Calculated properties

r²SCAN+rVV10 run on amorphous C53B28Si19 at 2.455 g/cm³ (remark: a learned potential made the glass; this method failed its lab check; its conductivities tend to be low) finished: thermal conductivity (Allen-Feldman, 600 K) = 1.70 W/mK
r²SCAN+rVV10 run on non-crystalline Ga9Se91 (remark: a learned potential made the glass; this method failed its lab check; its conductivities tend to be low) finished: thermal conductivity (Allen-Feldman, 100 K) = 0.128 W/mK, thermal conductivity (Allen-Feldman, 150 K) = 0.134 W/mK, thermal conductivity (Allen-Feldman, 200 K) = 0.137 W/mK, thermal conductivity (Allen-Feldman, 250 K) = 0.138 W/mK, thermal conductivity (Allen-Feldman, 400 K) = 0.140 W/mK, thermal conductivity (Allen-Feldman, 500 K) = 0.140 W/mK
r²SCAN+rVV10 run on non-crystalline 60In2O3-40SnO2 (mol%) (remark: a learned potential made the glass; this method failed its lab check; its conductivities tend to be low) finished: thermal conductivity (Allen-Feldman, 100 K) = 0.443 W/mK, thermal conductivity (Allen-Feldman, 150 K) = 0.579 W/mK, thermal conductivity (Allen-Feldman, 200 K) = 0.673 W/mK, thermal conductivity (Allen-Feldman, 250 K) = 0.738 W/mK, thermal conductivity (Allen-Feldman, 400 K) = 0.836 W/mK, thermal conductivity (Allen-Feldman, 500 K) = 0.865 W/mK
r²SCAN+rVV10 run on non-crystalline 26.6Ta2O5-34.2TiO2-26.6ZrO2-12.7HfO2 (mol%) (remark: a learned potential made the glass; this method failed its lab check; its conductivities tend to be low) finished: thermal conductivity (Allen-Feldman, 100 K) = 0.386 W/mK, thermal conductivity (Allen-Feldman, 150 K) = 0.543 W/mK, thermal conductivity (Allen-Feldman, 200 K) = 0.661 W/mK, thermal conductivity (Allen-Feldman, 250 K) = 0.749 W/mK, thermal conductivity (Allen-Feldman, 400 K) = 0.897 W/mK, thermal conductivity (Allen-Feldman, 500 K) = 0.945 W/mK
r²SCAN+rVV10 run on amorphous Zr70Al30 oxide (remark: a learned potential made the glass; this method failed its lab check; its conductivities tend to be low) finished: thermal conductivity (Allen-Feldman, 100 K) = 0.476 W/mK, thermal conductivity (Allen-Feldman, 150 K) = 0.695 W/mK, thermal conductivity (Allen-Feldman, 200 K) = 0.857 W/mK, thermal conductivity (Allen-Feldman, 250 K) = 0.974 W/mK, thermal conductivity (Allen-Feldman, 400 K) = 1.16 W/mK, thermal conductivity (Allen-Feldman, 500 K) = 1.22 W/mK
r²SCAN+rVV10 run on non-crystalline Ge31S36Se33 (remark: a learned potential made the glass; this method failed its lab check; its conductivities tend to be low) finished: thermal conductivity (Allen-Feldman, 600 K) = 0.166 W/mK
r²SCAN+rVV10 run on non-crystalline As35Te65 (remark: a learned potential made the glass; this method failed its lab check; its conductivities tend to be low) finished: thermal conductivity (Allen-Feldman, 600 K) = 0.136 W/mK
r²SCAN+rVV10 run on non-crystalline Si50S50 (remark: a learned potential made the glass; this method failed its lab check; its conductivities tend to be low) finished: thermal conductivity (Allen-Feldman, 100 K) = 0.227 W/mK, thermal conductivity (Allen-Feldman, 150 K) = 0.276 W/mK, thermal conductivity (Allen-Feldman, 200 K) = 0.304 W/mK, thermal conductivity (Allen-Feldman, 250 K) = 0.322 W/mK, thermal conductivity (Allen-Feldman, 400 K) = 0.347 W/mK, thermal conductivity (Allen-Feldman, 500 K) = 0.353 W/mK